| compound | space group | system | theory | result |
|---|---|---|---|---|
| Sc₂O₂Se | P3̄m1 | temperature: 300 | self-consistent phonons (a learned potential corrected by PBEsol, on DFT's structure as the potential relaxed it when warm) | static frequency of the softest superlattice mode at 300 K from SCPH using an interatomic potential corrected to PBEsol 53 cm-1; static frequency of the softest cell-doubling phonon at 300 K (SCPH, PBEsol-corrected potential) 97 cm-1; static frequency of the lowest zone-center optical phonon at 300 K (SCPH, PBEsol-corrected potential) 146 cm-1; static-limit frequency of the lowest optical phonon at Γ, if it is IR-active, at 300 K from SCPH with a PBEsol-corrected interatomic potential 146 cm-1; SCPH anharmonicity parameter σ at 300 K with a PBEsol-corrected interatomic potential 0.22; average atomic volume at 300 K calculated within SCPH on a PBEsol-corrected potential 14.17 Å³/atom |
| PbLaO₂Cl | Cmcm | temperature: 300 | self-consistent phonons (a learned potential corrected by PBEsol, on DFT's structure as the potential relaxed it when warm) | static frequency of the softest superlattice mode at 300 K from SCPH using an interatomic potential corrected to PBEsol 9 cm-1; static frequency of the softest cell-doubling phonon at 300 K (SCPH, PBEsol-corrected potential) 10 cm-1; static frequency of the lowest zone-center optical phonon at 300 K (SCPH, PBEsol-corrected potential) 74 cm-1; SCPH anharmonicity parameter σ at 300 K with a PBEsol-corrected interatomic potential 0.25; average atomic volume at 300 K calculated within SCPH on a PBEsol-corrected potential 20.02 Å³/atom; phonon free energy Fph (300 K, SCPH, PBEsol-corrected machine-learning force field) -14.3 meV per atom |